Computed values

Y3Zn2Al3 (space group Cmcm, No. 63) by r2SCAN meta-GGA → volume of the conventional unit cell 689.3 Å³, number of atoms in the cell 32
Nb3Br8 (space group R-3m, No. 166) by MS2 → volume of the conventional unit cell (hexagonal axes) 1807 Å³, number of atoms in the cell 66
VSi3C4 (space group Cm) by MACE-MPA-0 (machine-learned potential) → volume of the conventional unit cell 174.3 Å³, number of formula units Z 2
CsTlRe2O8 (space group R-3, No. 148) by r2SCAN+rVV10 → volume of the conventional unit cell (hexagonal axes, 36 atoms) 698.4 Å³
ordered InSe0.5S0.5 (space group R3m, No. 160) by r2SCAN+rVV10 → volume of the conventional unit cell (hexagonal axes, 12 atoms) 334.6 Å³
LuPtB (space group Pnma, No. 62) by GGA-PBE → volume of the conventional unit cell (Z = 4) 181.4 Å³
NiPd6Zn2 (space group Fmmm, No. 69) by r2SCAN meta-GGA → volume of the conventional unit cell 507.2 Å³, number of atoms in the cell 36, volume per atom 14.09 Å³
rock-salt CuO by rev-vdW-DF2 → volume of the conventional unit cell (Z = 4) 74.90 Å³
TiNb2Si2C5 (space group P3m1, No. 156) by HSE06 hybrid DFT → volume of the conventional unit cell 122.7 Å³, number of formula units Z 1, volume per atom 12.27 Å³
CuMoO4 (space group Cmcm, No. 63) by r2SCAN meta-GGA → volume of the conventional unit cell (24 atoms) 306.2 Å³, volume per atom 12.76 Å³
NiAlGe (space group F-43m, No. 216) by AM05 → volume of the conventional unit cell (12 atoms) 172.8 Å³
NaF2H (space group R-3m, No. 166) by GGA-PBEsol → volume of the conventional unit cell (hexagonal axes) 143.0 Å³, number of formula units Z 3, volume per atom 11.92 Å³
K2Na2SeTe (space group P4mm, No. 99) by WC → volume of the conventional unit cell 188.8 Å³, number of formula units Z 1, volume per atom 31.46 Å³
Ti3Nb2Ga3 (space group P6_3/mcm, No. 193) by r2SCAN meta-GGA → volume of the conventional unit cell (Z = 2) 270.6 Å³, volume per atom 16.91 Å³
CsKMgPb (space group Ama2, No. 40) by SCAN → volume of the conventional unit cell (Z = 4) 708.7 Å³
L12 ThRh3 by r2SCAN+SOC → volume of the conventional unit cell (Z = 1) 69.02 Å³, volume per atom 17.25 Å³
K2Ge2O5 (space group C2/c, No. 15) by HSE06 hybrid DFT → volume of the conventional unit cell (Z = 8) 1237 Å³
Dy2CdGe4O12 (space group P-1, No. 2) by r2SCAN meta-GGA → volume of the conventional unit cell (19 atoms) 264.3 Å³
body-centered tetragonal In by MS2 → volume of the conventional unit cell 51.04 Å³, number of atoms in the cell 2
ZrNbMn (space group I4mm, No. 107) by r2SCAN meta-GGA → volume of the conventional unit cell (6 atoms) 111.5 Å³
Na3LiSb2Nb2O12 (space group R3, No. 146) by GGA-PBE → volume of the conventional unit cell (hexagonal axes, 60 atoms) 707.6 Å³, volume per atom 11.79 Å³
ordered Mg0.4Cd0.6Se (space group I-4m2, No. 119) by mBEEF → volume of the conventional unit cell 560.0 Å³, number of atoms in the cell 20
Ir2PtNiSi4 (space group Amm2, No. 38) by PET-OMat-S (machine-learned potential) → volume of the conventional unit cell (Z = 2) 216.7 Å³
C4Cl4S3 (space group P-1, No. 2) by DFT-LDA → volume of the conventional unit cell 398.4 Å³, number of atoms in the cell 22
MgCu4Zn (space group F-43m) by r2SCAN+SOC → volume of the conventional unit cell 320.5 Å³, number of formula units Z 4
Rh4MnNiSe12 (space group P-1, No. 2) by MACE-MPA-0 (machine-learned potential) → volume of the conventional unit cell (Z = 1) 352.4 Å³
Ba2SiGeTe6 (space group P1, No. 1) by GGA-PBEsol → volume of the conventional unit cell 352.7 Å³, number of formula units Z 1
rhombohedral double perovskite Ba2BiTaO6 by HSE06 hybrid DFT → volume of the conventional unit cell (hexagonal axes) 470.7 Å³, number of formula units Z 3, volume per atom 15.69 Å³
Cr2PCl (space group P-4m2, No. 115) by BLYP → volume of the conventional unit cell 93.30 Å³, number of atoms in the cell 4, volume per atom 23.33 Å³
MgNiIr2 (space group C2/m, No. 12) by r2SCAN meta-GGA → volume of the conventional unit cell 110.5 Å³, number of atoms in the cell 8, volume per atom 13.81 Å³
CsKGeCl6 (space group F-43m, No. 216) by HSE06 hybrid DFT → volume of the conventional unit cell (36 atoms) 1074 Å³
LaIBr (space group P2_1/m, No. 11) by r2SCAN+D3(BJ) → volume of the conventional unit cell (Z = 2) 222.3 Å³